- chalcopyrite silver aluminum disulfide, +2.4% biaxial strain parallel to (110): PET-OMat-S (machine-learned potential) lowest optical phonon frequency at Γ (imaginary shown as negative) 33.46 cm⁻¹
- LaPdAs (lanthanum palladium arsenide) in I41md: DFT (r2SCAN) lowest optical phonon frequency at Γ (imaginary shown as negative) 41.26 cm⁻¹
- AgInTe2O8 in C2/m, +3% biaxial strain parallel to (001): DFT (r2SCAN) (remark: doubtful: it relaxed to a cell whose proportions differ from the given one's by over 8%) lowest optical phonon frequency at Γ (imaginary shown as negative) 51.80 cm⁻¹
- AgPt2CoAl4 in Cmmm: SevenNet-l3i5 (machine-learned potential) (remark: doubtful: it relaxed to a cell whose proportions differ from the given one's by over 8%) lowest optical phonon frequency at Γ (imaginary shown as negative) 15.05 cm⁻¹
- Mg2Hf2Ti in I4/mmm: DFT (r2SCAN) lowest optical phonon frequency at Γ (imaginary shown as negative) 73.96 cm⁻¹
- AlGaV2O8 in C2/m: SevenNet-l3i5 (machine-learned potential) lowest optical phonon frequency at Γ (imaginary shown as negative) 158.4 cm⁻¹
- Mg3PBrI2 in Pm: DFT (PBEsol) lowest optical phonon frequency at Γ (imaginary shown as negative) 27.01 cm⁻¹, one-third of the trace of the high-frequency dielectric tensor 4.290, mean long-wavelength refractive index 2.071
- SrCa3Te2S2 in Cmmm, -1.5% biaxial strain parallel to (001): DFT (r2SCAN) lowest optical phonon frequency at Γ (imaginary shown as negative) 51.25 cm⁻¹, one-third of the trace of the high-frequency dielectric tensor 5.223, mean long-wavelength refractive index 2.285
- BaRhCoP2 (barium rhodium cobalt phosphide) in I-4m2: DFT (r2SCAN) lowest optical phonon frequency at Γ (imaginary shown as negative) 88.70 cm⁻¹
- AlBN2 in Pmn21: DFT (PBEsol) lowest optical phonon frequency at Γ (imaginary shown as negative) 278.8 cm⁻¹, average κL at 300 K 74.16 W/m·K, mean phonon thermal conductivity κph at 300 K, excluding phonon-isotope scattering 75.82 W/m·K
- Sr2MnO2Cl2 in I4/mmm: DFT (PBEsol) lowest optical phonon frequency at Γ (imaginary shown as negative) 85.85 cm⁻¹
- ScV5 intermetallic in Cmmm, with the lattice vectors of ScMo5: PET-OMAD-S (machine-learned potential) lowest optical phonon frequency at Γ (imaginary shown as negative) 79.21 cm⁻¹
- MnPtCoSn intermetallic in F-43m: DFT (PBEsol) lowest optical phonon frequency at Γ (imaginary shown as negative) 131.9 cm⁻¹
- In4AsPSb2 in I-4, -1% [001] uniaxial strain: MACE-MPA-0+D3(BJ) (machine-learned potential) lowest optical phonon frequency at Γ (imaginary shown as negative) 41.44 cm⁻¹
- LiH2N in P-421m: rVV10 lowest optical phonon frequency at Γ (imaginary shown as negative) 193.8 cm⁻¹
- MgCuNi2C (magnesium copper nickel carbide) in P4/mmm: PET-OMat-S (machine-learned potential) lowest optical phonon frequency at Γ (imaginary shown as negative) 113.8 cm⁻¹
- CaF2-type nickel disilicide, (110) in-plane biaxial strain of -2.25%, no out-of-plane cell relaxation: HISS lowest optical phonon frequency at Γ (imaginary shown as negative) 348.0 cm⁻¹
- PF5 in P63/mmc, at 1 GPa: r²SCAN+D3(BJ) lowest optical phonon frequency at Γ (imaginary shown as negative) 47.60 cm⁻¹
- Li2MgZnH6 (lithium magnesium zinc hydride) in R3, at 12 GPa: DFT (PBEsol) lowest optical phonon frequency at Γ (imaginary shown as negative) 152.7 cm⁻¹, one-third of the trace of the high-frequency dielectric tensor 5.479, mean long-wavelength refractive index 2.341
- Ti7NbC4 (titanium niobium carbide) in R3m: MACE-MPA-0 (machine-learned potential) lowest optical phonon frequency at Γ (imaginary shown as negative) 171.4 cm⁻¹
- Hg3Cu intermetallic in I4/mmm: DFT (r2SCAN) lowest optical phonon frequency at Γ (imaginary shown as negative) -35.86 cm⁻¹
- Ga3AlAs2Sb2 in R3m, -2% uniaxial strain along [1-100]: DFT (r2SCAN) lowest optical phonon frequency at Γ (imaginary shown as negative) 41.34 cm⁻¹
- ZnIn2GeN4 in I-42m: DFT (r2SCAN) lowest optical phonon frequency at Γ (imaginary shown as negative) 140.7 cm⁻¹
- BaVO2 in R-3m: DFT (r2SCAN) (remark: not the ground state) lowest optical phonon frequency at Γ (imaginary shown as negative) 119.2 cm⁻¹
- SrCaSbI in R3m: PET-OMAD-S (machine-learned potential) lowest optical phonon frequency at Γ (imaginary shown as negative) 51.21 cm⁻¹, average κL at 300 K 0.769 W/m·K, lattice contribution to the thermal conductivity normal to the c axis at 300 K 0.812 W/m·K, lattice thermal conductivity parallel to c (300 K) 0.682 W/m·K, mean phonon thermal conductivity κph at 300 K, excluding phonon-isotope scattering 0.772 W/m·K
- Mo3Ag intermetallic in P2/m: DFT (r2SCAN) lowest optical phonon frequency at Γ (imaginary shown as negative) 52.44 cm⁻¹
- titanium orthosilicate in P2/c: DFT (r2SCAN) lowest optical phonon frequency at Γ (imaginary shown as negative) 182.4 cm⁻¹
- lanthanum fluoroselenide in P-6m2: PET-OMAD-S (machine-learned potential) lowest optical phonon frequency at Γ (imaginary shown as negative) 111.5 cm⁻¹
- Cs2TeCl4Br2 in I4/mmm: hybrid DFT (HSE06) lowest optical phonon frequency at Γ (imaginary shown as negative) 23.13 cm⁻¹
- SrFe2O6 (strontium iron oxide) in P-31m, with the lattice vectors of SrRu2O6: SevenNet-l3i5 (machine-learned potential) lowest optical phonon frequency at Γ (imaginary shown as negative) 97.92 cm⁻¹
- Ti6CoAg in I4/mmm: DFT (PBEsol) lowest optical phonon frequency at Γ (imaginary shown as negative) 109.5 cm⁻¹
- SiGeN2O in P1, (001) in-plane biaxial strain of +1.5%, no out-of-plane cell relaxation: hybrid DFT (HSE06) lowest optical phonon frequency at Γ (imaginary shown as negative) 152.8 cm⁻¹